{"compound": "Fe11O12", "space_group": "P-1", "method": "r2SCAN+U", "net magnetization per magnetic atom after relaxation of the spin directions [Bohr magnetons]": 0.00}